Simulation summary

crystal, symmetry, theory, remark, result
Na4Ca4AsP3, P-43m, r2SCAN, -, volume of the conventional unit cell 314.2 Å³; number of formula units Z 1
Ru5Rh7, No. 65, r2SCAN, -, unit cell volume (Z = 2) 327.1 Å³
K2PdF4, P4/mmm, PBEsol, -, unit cell volume 126.5 Å³; number of formula units Z 1
PrCoB, No. 129, r2SCAN+rVV10, -, unit cell volume (Z = 2) 103.3 Å³
AgSb, Cmcm, LDA, -, cell volume (8 atoms) 172.4 Å³; volume per atom 21.55 Å³
AgAu2PS4, No. 23, r2SCAN+rVV10, -, volume of the conventional unit cell (Z = 2) 343.2 Å³
silicon dioxide, No. 46, PBEsol, -, volume of the unit cell (24 atoms) 434.0 Å³; volume per atom 18.08 Å³
MgZn3Se3Te, No. 38, LDA, -, conventional cell volume (16 atoms) 383.4 Å³
Ge2Si3C5, No. 156, GFN1-xTB (tight binding), -, unit cell volume 117.0 Å³; number of formula units Z 1; volume per atom 11.70 Å³
SrCaI3Br, C2/m, HSE06+D3, -, unit cell volume 1032 Å³; number of formula units Z 4
Pd6CuAl2, No. 69, PBEsol, -, cell volume 499.4 Å³; number of formula units Z 4; volume per atom 13.87 Å³
Ti8Ge15RuO48, P1, HSE06, -, cell volume (Z = 1) 929.5 Å³
LaSnPb2, P4/mmm, PBE, -, unit cell volume (4 atoms) 119.2 Å³
Mn2Fe4AlIn5, No. 139, PBEsol, -, conventional cell volume 369.5 Å³; number of formula units Z 2
SnGe3, No. 186, PET-OMat-S (machine-learned potential), -, cell volume V 216.5 Å³; number of formula units Z 2
HfPd, No. 129, SCAN, -, conventional cell volume 70.98 Å³; number of atoms in the cell 4
RbTaI6, No. 166, PET-MAD-S 1.6 (machine-learned potential), doubtful: it relaxed to a cell whose proportions differ from the given one's by over 8%, cell volume (hexagonal axes) 1030 Å³; number of formula units Z 3
Rb2Zn3F8, No. 166, r2SCAN+rVV10, -, "volume of the unit cell (hexagonal axes, 39 atoms) 625.2 Å³; volume per atom 16.03 Å³"
Sn2CrMoS8, No. 156, r2SCAN+rVV10, not the ground state; doubtful: two programs disagree under rVV10, cell volume (Z = 1) 243.4 Å³
monocalcium gallate, No. 33, HSE06, -, unit-cell volume 737.5 Å³; number of formula units Z 8; volume per atom 13.17 Å³
Zn4S3Se, No. 8, PET-OMAD-S (machine-learned potential), -, unit cell volume 319.8 Å³; number of atoms in the cell 16
InAlSe2, P4/mmm, optPBE-vdW, -, unit cell volume (4 atoms) 96.11 Å³
La4SbSe2S, Imma, r2SCAN+rVV10, -, unit cell volume 931.5 Å³; number of formula units Z 4; volume per atom 29.11 Å³
CoAg6Al, No. 123, EAM (force field), not the ground state, cell volume 129.8 Å³; number of atoms in the cell 8; volume per atom 16.23 Å³